DFT results

| formula | space group | method | remark | result |
|---|---|---|---|---|
| Cs2Ga2As2O7 | No. 44 | DFT-r2SCAN | has imaginary modes | min. phonon freq. (imag. as negative) -41 1/cm; maximum phonon frequency 840 1/cm; highest LO phonon frequency at Γ 840 1/cm |
| thallium(III) selenide | No. 15 | r2SCAN+rVV10 | has imaginary modes | min. phonon freq. (imag. as negative) -36 1/cm; maximum phonon frequency 246 1/cm |